DFT results

| compound | symmetry | system | theory | remark | formation energy [eV per atom] | experimental value |
|---|---|---|---|---|---|---|
| RbYCl2Br2 | R3m | - | DFT-LDA | doubtful: it includes the strain energy of another functional's geometry | -2.23 | - |
| Cl7Cs3V | P4/mbm | - | r2SCAN+U+rVV10 | - | -1.88 | - |
| AlBiGaP | P-4m2 | - | DFT (PBEsol) | - | -0.09 | - |
| BeFe2Si | I4/mmm | - | DFT (r2SCAN) | - | -0.17 | - |
| NiSi3 | I-4m2 | no spin | DFT (r2SCAN) | - | 0.11 | - |
| RbAlO2 | Fd-3m | - | DFT (r2SCAN) | - | -2.77 | - |
| BiSe4Tl3 | I4/mmm | - | hybrid DFT (HSE06) | - | -0.29 | - |
| NiAs-type PtSn | P63/mmc | - | DFT (r2SCAN) | - | -0.61 | formation enthalpy -117 kJ/mol (NiAs type, 298 K) |
| AuO3Se | P-1 | - | vdW-DF3-opt2 | - | -0.52 | - |
| Cl6Cs2LiMo | R-3m | - | r2SCAN+U+rVV10 | - | -1.95 | - |
| FeRhV2 | Pmma | - | DFT (r2SCAN) | - | -0.18 | - |
| BaHfO6SrV | F-43m | spins ferromagnetic | WC | - | -3.06 | - |